Simulation summary

Within DFT-HSE06, As on N's site next to Li on Ga's site in wurtzite GaN (P63mc) (remark: As_N–Li_Ga(+4) can rearrange into a lower defect; As_N–Li_Ga(+4) may not be converged; As_N–Li_Ga can rearrange into a lower defect; a lower state of As_N–Li_Ga(+4) may be missing) is found to have a net spin moment (charge +4) of 0 μB.

A Sn substitutional next to a Zn substitutional in diamond cubic silicon was studied in DFT-HSE06, where its net spin moment (charge 0) equals 0 μB, its net spin moment (charge -1) equals 1 μB and its net spin moment (charge -2) equals 0 μB.

A Mg atom occupying a Ga lattice site next to a vacant Ga site in zinc blende gallium phosphide (#216) was studied in DFT-HSE06 (remark: Mg_Ga–v_Ga(-1) can rearrange into a lower defect; Mg_Ga–v_Ga can rearrange into a lower defect), where its net spin moment (charge -1) equals 1 μB.

A Ti atom occupying a Mg lattice site next to a vacant O site in MgO (magnesium oxide) (#225) was studied in DFT-HSE06, where its net spin moment (charge +3) equals 1 μB, its net spin moment (charge +1) equals 1 μB, its net spin moment (charge 0) equals 2 μB and its net spin moment (charge -1) equals 3 μB.

A C atom occupying an O lattice site next to Li in an interstitial position in monoclinic gallium oxide was studied in DFT-HSE06 (remark: C_O–Li_i(+5) may not be converged; the host may rearrange around C_O–Li_i(+5)), where its net spin moment (charge +5) equals 0 μB.

Within DFT-HSE06, an Al atom occupying a Hf lattice site next to a La atom occupying a Zr lattice site in HfZrO4 (HZO) (#7) (ordered alloy phase) (remark: Al_Hf–La_Zr can rearrange into a lower defect) is found to have a net spin moment (charge -2) of 0 μB.

A Mg atom occupying a Zn lattice site next to a vacant In site in InGaZnO4 (IGZO) (#10) (ordered alloy phase) was studied in DFT-HSE06 (remark: Mg_Zn–v_In(-3) can rearrange into a lower defect; Mg_Zn–v_In can rearrange into a lower defect), where its net spin moment (charge -3) equals 0 μB.

Within DFT-HSE06, a Na atom occupying a Zn lattice site next to a vacant Zn site in wurtzite zinc oxide (#186) is found to have a net spin moment (charge -2) of 1 μB and a net spin moment (charge -3) of 0 μB.

A B atom occupying a Ge lattice site in zinc blende SiGe (ordered alloy phase) was studied in DFT-HSE06, where its net spin moment (charge -1) equals 0 μB.

Within DFT-HSE06, a vacancy of Ge next to interstitial F in diamond-cubic Ge (Fd-3m) is found to have a net spin moment (charge +1) of 0 μB, a net spin moment (charge 0) of 1 μB, a net spin moment (charge -2) of 1 μB and a net spin moment (charge -3) of 0 μB.